Calculated properties

Task: estimate the r2SCAN result for Cs3LaU2O9 (P-3m1).
Answer: closest U–O contact distance 2.04 Å, closest La–O contact distance 2.46 Å and closest Cs–O contact distance 3.12 Å

Task: estimate the r²SCAN+U+rVV10 result for monoclinic CuCr2O7·2H2O (P21/c, #14).
Answer: closest O–H contact distance 0.98 Å, closest Cr–O contact distance 1.58 Å and closest Cu–O contact distance 1.95 Å

Q: What does r²SCAN+rVV10 give for triclinic C14H8Cl5O3PS (P-1, #2)?
A: The closest C–H contact distance is 1.08 Å, the dNN(C–C) is 1.38 Å, the closest C–O contact distance is 1.39 Å, the closest P–O contact distance is 1.58 Å, the closest C–Cl contact distance is 1.73 Å and the closest P–S contact distance is 1.91 Å.

Q: What does r²SCAN+rVV10 give for trigonal NaInGa2Br8 (P-3, #147)?
A: The closest Ga–Br contact distance is 2.33 Å, the closest Na–Br contact distance is 2.90 Å and the closest In–Br contact distance is 3.80 Å.

Q: What does r²SCAN+rVV10 give for monoclinic Ba6SbI3Br2 (C2/m, #12)?
A: The closest Ba–Br contact distance is 3.33 Å, the closest Ba–Sb contact distance is 3.34 Å and the closest Ba–I contact distance is 3.50 Å.

Task: estimate the r²SCAN+rVV10 result for NaGa(NH2)4 (P21/c).
Answer: closest N–H contact distance 1.01 Å, closest Ga–N contact distance 1.92 Å and closest Na–N contact distance 2.38 Å

Q: What does r2SCAN give for rhombohedral Y3Pt8Zn (R3m, #160)?
A: The dNN(Pt–Pt) is 2.66 Å, the closest Pt–Zn contact distance is 2.77 Å and the closest Y–Pt contact distance is 2.98 Å.

Task: estimate the r2SCAN result for tetragonal Pd12AlSb3 (P4/mmm, #123).
Answer: closest Pd–Al contact distance 2.74 Å, dNN(Pd–Pd) 2.74 Å and closest Pd–Sb contact distance 2.80 Å